Compound & Symmetry & Functional & Remark & Result \\
\hline
Sc2O3 (scandium oxide) & P63/mmc, No. 194 & r2SCAN+D3(BJ) & - & volume of the unit cell (10 atoms) 121.4 Å³ \\
GeO2 (germanium dioxide) & I4/m, No. 87 & DFT (PBEsol) & - & volume of the unit cell 276.1 Å³; number of atoms in the cell 24 \\
CoPd5 & R32 & DFT (PBEsol) & - & volume of the unit cell (hexagonal axes, Z = 3) 253.0 Å³; volume per atom 14.06 Å³ \\
Mg3Au & P-3c1 & DFT (r2SCAN) & - & volume of the unit cell (Z = 6) 477.4 Å³ \\
B19 MoIr & - & DFT (PBE) & - & volume of the unit cell (Z = 2) 59.71 Å³ \\
Cu3 Pd5 & Im-3m, No. 229 & DFT (r2SCAN) & - & volume of the unit cell 220.3 Å³; number of atoms in the cell 16 \\
Ta4 W5 & I4/mmm, No. 139 & hybrid DFT (HSE06) & - & volume of the unit cell 299.9 Å³; number of formula units Z 2 \\
Ag5TlSe & P4/nmm & rev-vdW-DF2 & - & volume of the unit cell 288.5 Å³; number of formula units Z 2 \\
Y2B4C & Pbam & DFT (r2SCAN) & - & volume of the unit cell (28 atoms) 320.9 Å³ \\
Cd1 Pb1 Se2 & R3m, No. 160 & SevenNet-0 (machine-learned potential) & - & volume of the unit cell (hexagonal axes) 412.2 Å³; number of formula units Z 3; volume per atom 34.35 Å³ \\
Hg1 Mg1 S2 & R-3m, No. 166 & DFT (r2SCAN) & - & volume of the unit cell (hexagonal axes) 289.6 Å³; number of formula units Z 3 \\
Ga1 In1 Mg1 O4 & R3m, No. 160 & DFT (PBEsol) & - & volume of the unit cell (hexagonal axes) 245.0 Å³; number of atoms in the cell 21 \\
Al4 Pd2 Sr3 & C2/m, No. 12 & DFT (r2SCAN) & - & volume of the unit cell (Z = 2) 459.7 Å³ \\
Ti8Pd2CoCu & C2/m & DFT (PBEsol) & doubtful: it relaxed to a cell whose proportions differ from the given one's by over 8% & volume of the unit cell 358.9 Å³; number of atoms in the cell 24 \\
Mo4 S1 Te7 & Cm, No. 8 & optB88-vdW & - & volume of the unit cell 628.7 Å³; number of atoms in the cell 24 \\
Bi1 Cl2 Sb1 Se2 & P21/m, No. 11 & PBE+D3 & - & volume of the unit cell 341.2 Å³; number of formula units Z 2; volume per atom 28.44 Å³ \\
Ga1 In1 Se3 & Cc, No. 9 & DFT (PBEsol) & - & volume of the unit cell 529.1 Å³; number of formula units Z 4 \\
Na2 Pd1 Se2 & Cmc21, No. 36 & DFT (PBEsol) & - & volume of the unit cell (20 atoms) 443.9 Å³; volume per atom 22.20 Å³ \\
As1 Ga4 Sb3 & I-42m, No. 121 & DFT (r2SCAN) & - & volume of the unit cell 434.4 Å³; number of formula units Z 2 \\
Al1 Co2 Ta1 & Fm-3m, No. 225 & SCAN & - & volume of the unit cell 205.0 Å³; number of formula units Z 4 \\
fcc palladium & - & SevenNet-l3i5 (machine-learned potential) & - & volume of the unit cell (4 atoms) 61.85 Å³; volume per atom 15.46 Å³ \\
In1 Te3 V1 & R-3m, No. 166 & HSE06+D3 & - & volume of the unit cell (hexagonal axes, 30 atoms) 904.8 Å³ \\
TiCl4 (titanium tetrachloride) & P21/c, No. 14 & r2SCAN+rVV10 & - & volume of the unit cell 573.4 Å³; number of atoms in the cell 20; volume per atom 28.67 Å³ \\
O3 Sr1 & P-421m, No. 113 & B1WC & - & volume of the unit cell (Z = 2) 96.54 Å³ \\
BaMg2O3 & Immm & DFT (r2SCAN) & - & volume of the unit cell 158.1 Å³; number of atoms in the cell 12 \\
Ge1 Sc4 Te7 & P-3m1, No. 164 & DFT (LDA) & - & volume of the unit cell 325.3 Å³; number of atoms in the cell 12 \\
scheelite hafnium germanate & - & DFT (r2SCAN) & - & volume of the unit cell 247.7 Å³; number of formula units Z 4 \\
Sb2O5 (antimony pentoxide) & C2/c, No. 15 & DFT (r2SCAN) & - & volume of the unit cell (28 atoms) 321.7 Å³ \\
Lu2Hf2O7 (lutetium hafnate) & Ama2, No. 40 & hybrid DFT (HSE06) & - & volume of the unit cell (44 atoms) 554.0 Å³ \\
Ir1 Rh1 Sn1 Zn1 & F-43m, No. 216 & DFT (r2SCAN) & - & volume of the unit cell 241.6 Å³; number of formula units Z 4; volume per atom 15.10 Å³ \\
As4 B1 V1 Zn2 & I-4, No. 82 & DFT (PBEsol) & - & volume of the unit cell 310.8 Å³; number of formula units Z 2 \\
Ge2 Hg2 O5 & C2, No. 5 & hybrid DFT (HSE06) & - & volume of the unit cell 353.5 Å³; number of atoms in the cell 18; volume per atom 19.64 Å³ \\